First-principles data

## triclinic MnH10C8O12 (P-1)
r2SCAN+U+rVV10 results
nearest-neighbour bond length d(H–O): 0.98 Å
nearest-neighbour bond length d(C–O): 1.24 Å
nearest-neighbour bond length d(Mn–O): 2.14 Å

## trigonal Ba3In2PaO9 (P-3m1)
r²SCAN results
nearest-neighbour bond length d(In–O): 2.13 Å
nearest-neighbour bond length d(Pa–O): 2.14 Å
nearest-neighbour bond length d(Ba–O): 2.88 Å

## monoclinic La(SeO3)2 (P21/c)
r²SCAN results
nearest-neighbour bond length d(Se–O): 1.67 Å
nearest-neighbour bond length d(La–O): 2.44 Å

## trigonal TiCrAlC (P-3m1)
r²SCAN results
nearest-neighbour bond length d(Cr–C): 2.01 Å
nearest-neighbour bond length d(Ti–C): 2.07 Å
nearest-neighbour bond length d(Cr–Al): 2.68 Å

## tetragonal ZrRuAl2 (P4/mmm)
r²SCAN results
nearest-neighbour bond length d(Ru–Al): 2.56 Å
nearest-neighbour bond length d(Zr–Al): 3.01 Å

## Zr3PdPt2In2Ga (Amm2)
r²SCAN results
nearest-neighbour bond length d(Pd–Ga): 2.55 Å
nearest-neighbour bond length d(Pt–Ga): 2.67 Å
nearest-neighbour bond length d(Pd–In): 2.71 Å
nearest-neighbour bond length d(Zr–Pt): 2.80 Å

## monoclinic Ba3LaS4 (P2/c)
r2SCAN+rVV10 results
nearest-neighbour bond length d(La–S): 2.97 Å
nearest-neighbour bond length d(Ba–S): 3.10 Å

## Ni3Se8 (R-3)
r²SCAN results
shortest Se–Se bond length: 2.36 Å
nearest-neighbour bond length d(Ni–Se): 2.48 Å

## cubic V6PtAl (Pm-3)
r²SCAN results
shortest V–V bond length: 2.38 Å
nearest-neighbour bond length d(V–Al): 2.67 Å
nearest-neighbour bond length d(V–Pt): 2.67 Å

## Ni2B (I4/mcm)
r²SCAN results
shortest B–B bond length: 2.11 Å
nearest-neighbour bond length d(Ni–B): 2.11 Å

## tetragonal Cu4FeSe4 (I-42m)
r²SCAN results
nearest-neighbour bond length d(Cu–Se): 2.39 Å
nearest-neighbour bond length d(Fe–Se): 2.43 Å

## CaPb2Br6 (R-3m)
r2SCAN+rVV10 results
nearest-neighbour bond length d(Ca–Br): 2.92 Å
nearest-neighbour bond length d(Pb–Br): 3.03 Å

## tetragonal Ba2Pt4GeSb3 (P-4m2)
r²SCAN results
nearest-neighbour bond length d(Pt–Ge): 2.64 Å
nearest-neighbour bond length d(Pt–Sb): 2.64 Å
nearest-neighbour bond length d(Ba–Ge): 3.52 Å

## cubic perovskite SrCoO3 (Pm-3m)
r²SCAN results
nearest-neighbour bond length d(Co–O): 1.90 Å
nearest-neighbour bond length d(Sr–O): 2.69 Å

## La3Rh2Ga9 (Immm)
r²SCAN results
shortest Ga–Ga bond length: 2.58 Å
nearest-neighbour bond length d(Rh–Ga): 2.61 Å
nearest-neighbour bond length d(La–Rh): 3.11 Å
nearest-neighbour bond length d(La–Ga): 3.16 Å

## rhombohedral Y6SeO12 (R-3)
r²SCAN results
nearest-neighbour bond length d(Se–O): 1.84 Å
nearest-neighbour bond length d(Y–O): 2.17 Å

## orthorhombic Sr4PtAu3 (Pmm2)
r²SCAN results
nearest-neighbour bond length d(Pt–Au): 2.89 Å
shortest Au–Au bond length: 2.91 Å
nearest-neighbour bond length d(Sr–Pt): 3.16 Å
nearest-neighbour bond length d(Sr–Au): 3.24 Å

## monoclinic Ce2PrTbN4 (P2/m)
r²SCAN results
nearest-neighbour bond length d(Ce–N): 2.48 Å
nearest-neighbour bond length d(Tb–N): 2.52 Å
nearest-neighbour bond length d(Pr–N): 2.59 Å

## Ti4O3F9 (C2)
r2SCAN+U results
nearest-neighbour bond length d(Ti–O): 1.71 Å
nearest-neighbour bond length d(Ti–F): 1.89 Å

## orthorhombic Sc2Pd6Pt (Fmmm)
r²SCAN results
nearest-neighbour bond length d(Sc–Pd): 2.69 Å
nearest-neighbour bond length d(Sc–Pt): 2.73 Å

## orthorhombic Zr2ZnC (Cmcm)
r²SCAN results
nearest-neighbour bond length d(Zr–C): 2.27 Å
shortest Zn–Zn bond length: 2.68 Å

## rhombohedral BaCaRhGa (R3m)
r2SCAN+rVV10 results
nearest-neighbour bond length d(Rh–Ga): 2.48 Å
nearest-neighbour bond length d(Ca–Ga): 3.07 Å
nearest-neighbour bond length d(Ba–Rh): 3.34 Å